Computed values

Compound & Symmetry & Case & Theory & Remark & Result \\
\hline
Hf2Ni3 & I4/mmm, no. 139 & - & r2SCAN & - & states at Fermi level with spin-orbit coupling 0.47 per eV per atom; cohesive energy with spin-orbit coupling 5.58 eV/atom \\
Ba2CdZnO2Se2 & P3m1, no. 156 & - & HSE06 & - & theoretical band gap 2.7 eV \\
Ca2Ag2Zn3 & C2/m, no. 12 & - & r2SCAN & - & states at the Fermi level per eV per atom of its element (Ca 3d) 0.55; states at the Fermi level per eV per atom of its element (Ag 4d) 0.031; states at the Fermi level per eV per atom of its element (Zn 3d) 0.006 \\
ZrZn3 & Pm-3m, no. 221 & (100) slab & r2SCAN & - & surface energy 1.5 J/m² \\
Sc2CoCu & P4/mmm, no. 123 & - & r2SCAN & - & shear modulus 51.9 GPa; Young's modulus 132 GPa; Poisson ratio 0.27; density 5.41 g/cm³; hydrostatic bulk modulus 97.2 GPa; universal anisotropy index 0.03 \\
RhPt3 & Pmmm, no. 47 & - & r2SCAN & without LO-TO splitting & highest zone-center phonon frequency 203 cm⁻¹ \\
A15 V3Pd & - & Rh_Pd center, 1 in 8 & BEEF-vdW & - & density of states within about 0.4 eV of the Fermi level 1.347 states/eV per atom \\
Li2CaTa2O7 & Cmcm, no. 63 & - & r2SCAN & - & distance to the next valence band 0.00 eV \\
K2Li2TiSe4 & C222, no. 21 & +1.5% shear strain between [100] and [001] & r2SCAN & - & lowest optical phonon at the zone centre (negative if imaginary) 30.45 cm⁻¹; mean electronic relative permittivity 4.004; long-wavelength refractive index (mean over directions) 2.001 \\
Y3MgAgAu2Al2 & Amm2, no. 38 & - & r2SCAN & - & permittivity at 633 nm (ε1) -2.1; permittivity at 633 nm (ε2) 20 \\
ZrCuSn & P6_3/mmc, no. 194 & - & r2SCAN & - & electrons per atom (filled shells, Sn 5p) 3.2; band centre from the Fermi level (filled shells, Sn 5p) -3.34 eV \\
Se2S & C2, no. 5 & self-localized hole & r²SCAN+rVV10 & no self-trapped carrier was found & trapping energy 0.00 eV \\
Rb2CdGaSb2 & Ibam, no. 72 & - & r²SCAN+rVV10 & - & field gradient Vzz (Ga) 1.00 ×10²¹ V/m²; field gradient's asymmetry (Ga) 0.14; quadrupole coupling size (Ga) 4.15 MHz; highest NQR line (Ga) 2.08 MHz; field gradient Vzz (Sb) -10.0 ×10²¹ V/m²; field gradient's asymmetry (Sb) 0.49 \\
YPdPb & P-62m, no. 189 & - & r²SCAN, intrinsic part, bands filled at 300 K & - & spin Hall conductivity in r2SCAN with the spin along its own flow 82 ħ/e S/cm; spin Hall conductivity in r2SCAN -4 ħ/e S/cm \\
low clinoenstatite MgSiO3 & - & Cl_O center, site 4e at 0.13 0.02 0.74 & r²SCAN with HSE06 band edges & - & emission width at 300 K (hole capture at charge 0) 1.03 eV \\
CsTiTe2 & R-3m, no. 166 & - & r²SCAN+rVV10 & - & mean surface energy of the equilibrium shape 0.25 J/m²; share of the equilibrium shape on its main form of face 53 %; flatness of the equilibrium shape 1; elongation of the equilibrium shape 1.44; sphericity of the equilibrium shape 0.88; formation energy of a 5 nm particle -0.956 eV per atom \\
C2/m Sb2AsS2(20-1) on R3m BaTiO3(11-20) & - & - & r²SCAN+rVV10 with HSE06 band edges & - & valence offset (film less substrate) 3.17 eV; conduction offset (film less substrate) 0.11 eV \\
CsPrTiSe4 & P2_1/m, no. 11 & - & r²SCAN+rVV10 shifted to the HSE06 gap & - & refractive index at long wavelengths 2.42; electronic permittivity 5.84; refractive index at 589 nm 2.65; birefringence at long wavelengths 0.126; birefringence at 589 nm 0.192; onset of direct absorption at 1 per μm 2.63 eV \\
Ca3TeO6 & P2_1/c, no. 14 & - & r2SCAN & - & density 4.40 g/cm³; energy above competing phases -72 meV/atom; cohesive energy 5.17 eV/atom \\
RbCr3F9 & P6/mmm & - & r²SCAN+U & - & volume 14 Å³ per atom \\
Y3Ni8Ag & R3m, no. 160 & - & r2SCAN & - & states at the Fermi level 0.67 per eV per atom \\
TiRhPtAl & I-4m2 & - & r2SCAN & - & wavelength (dip in reflectance) 720 nm; reflectance (dip in reflectance) 48 % \\
Rh4Sn3Te & Pm, no. 6 & - & r2SCAN & - & unscreened plasma energy of free electrons 3.28 eV; least unscreened plasma energy over polarisations 2.20 eV; lowest plasmon 17.78 eV; sunlight absorbed by an opaque piece 48 %; daylight through a 10 nm film 25 %; width of hyperbolic range 0.00 eV \\
Cu2HgPbS4 & I-42m & - & SevenNet-0 (machine-learned potential) & - & lowest optical phonon at the zone centre (negative if imaginary) 36.86 cm⁻¹ \\